{"formula": "MnZr3Se6", "sg": "R-3", "xc": "DFT-r2SCAN", "principal EFG component Vzz at the Mn site [×10²¹ V/m²]": -3.25, "EFG asymmetry parameter η at the Mn site": 0.08, "magnitude of the Mn quadrupole coupling constant [MHz]": 25.9, "highest zero-field quadrupole resonance frequency of the Mn nuclei [MHz]": 7.76, "principal EFG component Vzz at the Se site [×10²¹ V/m²]": 5.57, "EFG asymmetry parameter η at the Se site": 0.47}
{"formula": "CdZnS2", "sg": "P-4m2", "xc": "DFT-r2SCAN", "principal EFG component Vzz at the Cd site [×10²¹ V/m²]": -3.92, "EFG asymmetry parameter η at the Cd site": 0.00, "principal EFG component Vzz at the Zn site [×10²¹ V/m²]": 1.47, "EFG asymmetry parameter η at the Zn site": 0.00, "magnitude of the Zn quadrupole coupling constant [MHz]": 4.35, "highest zero-field quadrupole resonance frequency of the Zn nuclei [MHz]": 1.30}
{"formula": "LiYS2", "sg": "R-3m, no. 166", "xc": "DFT-r2SCAN", "principal EFG component Vzz at the Li site [×10²¹ V/m²]": 0.024, "EFG asymmetry parameter η at the Li site": 0.00, "magnitude of the Li quadrupole coupling constant [MHz]": 0.023, "highest zero-field quadrupole resonance frequency of the Li nuclei [MHz]": 0.011, "principal EFG component Vzz at the Y site [×10²¹ V/m²]": 1.02, "EFG asymmetry parameter η at the Y site": 0.00}
{"formula": "Y2Au6Zn", "sg": "P-3m1", "xc": "DFT-r2SCAN", "principal EFG component Vzz at the Y site [×10²¹ V/m²]": -2.03, "EFG asymmetry parameter η at the Y site": 0.00, "principal EFG component Vzz at the Zn site [×10²¹ V/m²]": 0.08, "EFG asymmetry parameter η at the Zn site": 0.00}
{"formula": "LaPdCuGa2", "sg": "I-4m2", "xc": "DFT-r2SCAN", "principal EFG component Vzz at the La site [×10²¹ V/m²]": 0.25, "EFG asymmetry parameter η at the La site": 0.00, "magnitude of the La quadrupole coupling constant [MHz]": 1.24, "highest zero-field quadrupole resonance frequency of the La nuclei [MHz]": 0.267, "principal EFG component Vzz at the Pd site [×10²¹ V/m²]": 5.27, "EFG asymmetry parameter η at the Pd site": 0.00}
{"formula": "LaRuAl4Si2", "sg": "P4/mmm, no. 123", "xc": "DFT-r2SCAN", "principal EFG component Vzz at the La site [×10²¹ V/m²]": 6.33, "EFG asymmetry parameter η at the La site": 0.00, "magnitude of the La quadrupole coupling constant [MHz]": 31.6, "highest zero-field quadrupole resonance frequency of the La nuclei [MHz]": 6.76, "principal EFG component Vzz at the Ru site [×10²¹ V/m²]": -1.55, "EFG asymmetry parameter η at the Ru site": 0.00}
{"formula": "Zr2Ti2GaC3", "sg": "P63/mmc, no. 194", "xc": "DFT-r2SCAN", "principal EFG component Vzz at the Zr site [×10²¹ V/m²]": -0.30, "EFG asymmetry parameter η at the Zr site": 0.00, "magnitude of the Zr quadrupole coupling constant [MHz]": 1.28, "highest zero-field quadrupole resonance frequency of the Zr nuclei [MHz]": 0.385, "principal EFG component Vzz at the Ti site [×10²¹ V/m²]": 1.83, "EFG asymmetry parameter η at the Ti site": 0.00}
{"formula": "Fr2ScInF6", "sg": "Fm-3m, no. 225", "xc": "DFT-r2SCAN", "principal EFG component Vzz at the Fr site [×10²¹ V/m²]": 0.00, "principal EFG component Vzz at the Sc site [×10²¹ V/m²]": 0.00, "principal EFG component Vzz at the In site [×10²¹ V/m²]": 0.00, "principal EFG component Vzz at the F site [×10²¹ V/m²]": 2.80, "EFG asymmetry parameter η at the F site": 0.00}